Simulation summary

Sc2Zr3Co2 (space group C2/m, No. 12) by r²SCAN -> volume 20 Å3/atom
Fe2Pt3Co2 (space group C2/m, No. 12) by PBEsol -> D(E) averaged from about 0.2 eV below to about 0.2 eV above E_F 1.013 states/eV per atom, degree of spin polarisation around E_F -54.68 %, largest local magnetic moment (spin contribution) 2.795 μ_B
Sr2Ga5Ge (space group Cmcm, No. 63) by r²SCAN -> plasma frequency ω_p 2.82 eV, rms electron group velocity at E_F 4.92 ×10⁵ m/s, electrical resistivity times electron MFP 33.8 ×10⁻¹⁶ Ω m², ω_p,min 2.51 eV, largest principal value of ω_p 3.33 eV, resistivity × MFP along the best axis 25.8 ×10⁻¹⁶ Ω m²
V12Cu3Ga4AlN4 (space group R3, No. 146) by r²SCAN -> ΔE_f -0.7 eV atom⁻¹